Calculated properties

rhombohedral Mo6Ti (space group R-3m, no. 166) was studied in r2SCAN+D3(BJ), where its conventional cell volume (hexagonal axes, 21 atoms) equals 323.3 Å³ and its volume per atom equals 15.39 Å³. monoclinic TiZrPb2O6 (space group Cm, no. 8) was studied in MACE-MPA-0+D3(BJ) (machine-learned potential), where its volume of the unit cell equals 279.8 Å³, its number of atoms in the cell equals 20 and its volume per atom equals 13.99 Å³. Within r2SCAN+rVV10, TaCu (space group Cmcm) is found to have a conventional cell volume (Z = 4) of 117.1 Å³. tetragonal Y2PN (space group P4/mmm, no. 123) was studied in DFT (r2SCAN), where its cell volume (4 atoms) equals 76.10 Å³. monoclinic ordered Si0.5Ge0.5S2 (space group P21, no. 4) was studied in PET-MAD-S 1.6+D3(BJ) (machine-learned potential), where its unit cell volume equals 284.4 Å³ and its number of atoms in the cell equals 12. Within DFT (r2SCAN), NiAg8 (space group I4/mmm) is found to have a unit cell volume (18 atoms) of 296.7 Å³. hexagonal W3TaSe6Te2 (space group P-6m2, no. 187) was studied in rev-vdW-DF2, where its unit cell volume equals 262.9 Å³ and its number of atoms in the cell equals 12. Within r2SCAN+rVV10, C14H10Cl3NO4 (space group C2) is found to have a conventional cell volume (128 atoms) of 1430 Å³. Within HSE06+D3, monoclinic WO2Cl2 (space group Cc, no. 9) is found to have a volume of the unit cell (20 atoms) of 404.2 Å³. Within DFT (PBEsol), MnFeB2 (space group Pmn21) is found to have a unit cell volume of 63.20 Å³ and a number of atoms in the cell of 8. Within PET-OMat-S (machine-learned potential), monoclinic Zn2Cd3Se3TeS (space group Cm, no. 8) is found to have a cell volume V of 551.1 Å³ and a number of formula units Z of 2. hexagonal WZrS4 (space group P-6m2, no. 187) was studied in GFN1-xTB (tight binding) (remark: doubtful: it relaxed to a cell whose proportions differ from the given one's by over 8%), where its unit-cell volume equals 114.2 Å³ and its number of atoms in the cell equals 6.